Calculated properties

crystal & symmetry & system & experiment & functional & result \\
\hline
defect chalcopyrite ZnGa2Se4 & - & - & density 5.21 g/cm³ (defect chalcopyrite, structure assignment uncertain) & r2SCAN & theoretical density 5.11 g/cm^3; energy above the convex hull of competing phases -26 meV atom⁻¹; atomisation energy per atom 3.24 eV atom⁻¹ \\
TaOF3 & Cmcm & - & - & r²SCAN+rVV10 & theoretical density 6.59 g/cm^3; energy above the convex hull of competing phases -46 meV atom⁻¹; atomisation energy per atom 6.17 eV atom⁻¹ \\
molybdenum rhenium chloride (MoReCl7) & P21/c & - & - & r²SCAN+U+rVV10 & theoretical density 4.09 g/cm^3; energy above the convex hull of competing phases 32 meV atom⁻¹ \\
cesium silver chloride (CsAgCl2) & C2/c & - & - & r²SCAN+rVV10 & theoretical density 4.21 g/cm^3; atomisation energy per atom 3.14 eV atom⁻¹ \\
Li3Ti4(N3)N6 & C2/m & - & - & r²SCAN+D4 & theoretical density 3.69 g/cm^3 \\
SbICl2 & Pnma & - & - & r²SCAN+D4 & theoretical density 3.88 g/cm^3 \\
YCuS2 & P3m1 & - & - & r²SCAN+rVV10 & theoretical density 4.50 g/cm^3; energy above the convex hull of competing phases 21 meV atom⁻¹; atomisation energy per atom 5.26 eV atom⁻¹ \\
NiC4N3 & C2/m & spin polarization neglected & - & r²SCAN+rVV10 & theoretical density 2.46 g/cm^3; atomisation energy per atom 5.79 eV atom⁻¹ \\
zirconium ruthenium carbide (ZrRu3C) & Pm-3m & - & - & r2SCAN & theoretical density 9.99 g/cm^3; energy above the convex hull of competing phases 30 meV atom⁻¹; atomisation energy per atom 6.81 eV atom⁻¹; total DOS at the Fermi energy 0.27 per eV per atom \\
tungsten molybdenum germanide (WMoGe) & R3m & - & - & PBEsol & theoretical density 12.52 g/cm^3; average nearest-neighbour interatomic distance 2.661 Å; unit-cell parameter a 2.936 Å; length of lattice vector c 18.79 Å; ⟨d⟩ from the Ge site to its 6 NNs 2.713 Å \\
Hf(HPO3)2 & P-3 & - & - & r²SCAN+rVV10 & theoretical density 4.19 g/cm^3; energy above the convex hull of competing phases -21 meV atom⁻¹; atomisation energy per atom 5.59 eV atom⁻¹ \\
potassium palladium antimonide (K2Pd6Sb) & C2/m & - & - & r2SCAN & theoretical density 7.72 g/cm^3; energy above the convex hull of competing phases 101 meV atom⁻¹; atomisation energy per atom 3.35 eV atom⁻¹; total DOS at the Fermi energy 0.34 per eV per atom \\
Mn3AsSe2 & Immm & - & - & r2SCAN & theoretical density 5.72 g/cm^3; energy above the convex hull of competing phases 105 meV atom⁻¹; atomisation energy per atom 3.61 eV atom⁻¹; total DOS at the Fermi energy 0.26 per eV per atom \\
Si2ON2 & Cmc21 & - & density 2.84 g/cm³ (sinoite, calculated from X-ray cell) & r2SCAN & theoretical density 2.80 g/cm^3; energy above the convex hull of competing phases -26 meV atom⁻¹; atomisation energy per atom 6.18 eV atom⁻¹ \\
lanthanum nickel silicide (La2Ni12Si5) & R-3m & spin polarization neglected & - & r2SCAN & theoretical density 7.57 g/cm^3; atomisation energy per atom 4.99 eV atom⁻¹; total DOS at the Fermi energy 0.67 per eV per atom \\
Li7N2Br & R-3m & - & - & r²SCAN+rVV10 & theoretical density 2.09 g/cm^3; energy above the convex hull of competing phases 5 meV atom⁻¹; atomisation energy per atom 2.96 eV atom⁻¹ \\